- Bi$_{4}$Ti$_{3}$O$_{12}$ (space group Cc, #9): DFT (r2SCAN) single-crystal elastic constant C11 117 GPa, single-crystal elastic constant C12 72.4 GPa, single-crystal elastic constant C13 50.7 GPa, single-crystal elastic constant C22 206 GPa, single-crystal elastic constant C23 16.7 GPa, single-crystal elastic constant C33 156 GPa
- KAuS5 (space group Ibam): DFT (r2SCAN) shear elastic modulus 7.0 GPa, elastic modulus 18.2 GPa, transverse contraction ratio 0.30, ρ 3.67 g/cm3, bulk modulus (K) 14.4 GPa, A^U 0.84
- FeNiGe (space group P2$_{1}$/m, #11): DFT (r2SCAN) average QTAIM atomic volume of Fe 10.9 Å^3, average QTAIM atomic volume of Ni 11.8 Å^3, average QTAIM atomic volume of Ge 14.1 Å^3
- ScGaAl$_{2}$N$_{4}$ (space group Pmm2, #25), biaxial ε$_{∥}$ = -1%, (001) plane: DFT (r2SCAN) first-shell Al bond distance (max.) 1.916 Å, strain along the (001) plane normal 1.188 %
- Ho(SeO$_{3}$)F (space group P2$_{1}$/c, #14): DFT (r2SCAN) frequency of the highest phonon mode 875 cm^-1, highest zone-center longitudinal optical phonon frequency 875 cm^-1, centroid of the phonon DOS 333 cm^-1, θ$_{D}$ (from mean phonon frequency) 639 K, widest phononic band gap 106 cm^-1, ZPE 62.0 meV per atom
- vertical CdBr$_{2}$/CdPSe$_{3}$ heterostructure of monolayers: HSE06 with r²SCAN's spin-orbit shift calculated band gap of CdPSe$_{3}$ 2.37 eV, calculated band gap of CdBr$_{2}$ 4.38 eV
- MnFeF$_{4}$ (space group P2$_{1}$/c, #14): r²SCAN+U single-crystal elastic constant C46 -21.3 GPa
- C$_{13}$H$_{9}$BrN$_{2}$O$_{2}$Te (space group P2$_{1}$/c, #14): r²SCAN+D3(BJ)-ATM mean atomic volume 11 Å³ per atom
- MoV$_{2}$Te$_{4}$ (space group C2/m, #12): DFT (r2SCAN) (remark: doubtful) N(E) within ~0.2 eV of E$_{F}$ 0.467 states/eV per atom, spin polarization near E$_{F}$ 58.15 %, maximum local spin moment 2.086 μ_B
- Cu$_{3}$(PF$_{6}$)F$_{6}$ (space group Im$\bar{3}$m, #229): DFT (r2SCAN) B/G 2.89, longitudinal sound velocity 6.05 km s⁻¹, transverse elastic wave velocity v$_{t}$ 2.94 km s⁻¹, Debye velocity 3.31 km s⁻¹, Debye temperature (Θ$_{D}$) 416 K, glass limit of κ$_{lat}$ 1.2 W/mK
- Li$_{2}$ZnNb$_{4}$O$_{12}$ (space group P1, #1): DFT (r2SCAN) clamped-ion permittivity ε$_{∞}$ computed with the r2SCAN functional 5.04
- MgInGa$_{4}$S$_{8}$ (space group F$\bar{4}$3m, #216), -3% axial strain in the [111] direction: CHGNet 0.3.0 (machine-learned potential) wavenumber of the lowest-lying optical phonon at the Brillouin zone centre (negative if imaginary) -25.46 cm^-1
- K$_{3}$GaP$_{2}$ (space group Ibam, #72): hybrid DFT (HSE06) net magnetic moment μ 0.0 μB/atom
- AcWO$_{4}$F (space group C2/m, #12): r²SCAN shifted to the HSE06 gap refractive index n (λ → ∞) 1.71, high-frequency dielectric constant 2.93, real refractive index (589 nm) 1.74, static electronic birefringence 0.052, optical birefringence at 589 nm 0.055, ν$_{d}$ 43
- 3R-Ta$_{2}$CS$_{2}$ (space group R$\bar{3}$m, #166): HSE06+D3(BJ) formation energy -1.1 eV per atom
- RuCuAl$_{2}$ (space group Cmme, #67): PET-OMat-S (machine-learned potential) K$_{0}$ 159 GPa
- NH$_{4}$VP$_{2}$O$_{7}$ (space group P2$_{1}$/c, #14): r²SCAN+U shifted to the HSE06 gap direct-transition absorption onset at α = 1 × 10⁴ cm⁻¹ 3.28 eV, calculated absorption onset energy minus bandgap 0.08 eV, direct-transition absorption onset at α = 10 × 10⁴ cm⁻¹ 5.30 eV, α at 589 nm (direct transitions only) 0.00 per μm, theoretical maximum power conversion efficiency of a 0.5 μm thick solar cell from direct absorption 2.0 %
- RuTe2 (space group Pa-3), I on Te's site, in the growth that favours it most: r²SCAN with HSE06 band edges charge-state +1 formation energy (E$_{F}$ at the VB maximum) 0.54 eV, charge-state 0 formation energy (E$_{F}$ at the VB maximum) 1.27 eV
- FeGeIrO$_{6}$ (space group P$\bar{3}$1c, #163): r²SCAN+U μ$_{0M}$ 0.38 T, spin polarisation P(E$_{F}$) 100 %
- MgSe$_{2}$O$_{5}$ (space group Pbcn, #60), electrons as charge carriers: r²SCAN + spin-orbit coupling S (900 K, doping 1e+18 cm⁻³) -672 μV/K, S (900 K, doping 1e+19 cm⁻³) -474 μV/K, S (900 K, doping 1e+20 cm⁻³) -278 μV/K, S (900 K, doping 1e+21 cm⁻³) -109 μV/K
- L12 TiIr$_{3}$, (111) surface plane, slab thickness = 6.6 Å: hybrid DFT (HSE06) N(E) within ~0.2 eV of E$_{F}$ 0.709 states/eV per atom
- Rb$_{6}$I$_{2}$BrCl$_{3}$ (space group C2/m, #12): r²SCAN+rVV10 average QTAIM atomic volume of Rb 29.7 Å^3, average QTAIM atomic volume of I 60.3 Å^3, average QTAIM atomic volume of Br 50.1 Å^3, average QTAIM atomic volume of Cl 41.3 Å^3
- TiV$_{5}$Sn$_{2}$ (space group P$\bar{4}$m2, #115): DFT (r2SCAN) Ti 3d orbital occupancy per atom 3.0, mean energy of the filled titanium 3d states measured from the Fermi level -1.53 eV, V 3d orbital occupancy per atom 4.0, mean energy of the filled vanadium 3d states measured from the Fermi level -1.51 eV, Sn 5s orbital occupancy per atom 1.3, mean energy of the filled tin 5s states measured from the Fermi level -8.58 eV
- ReRuB4 (space group P-6m2): DFT (r2SCAN) formation energy -0.4 eV per atom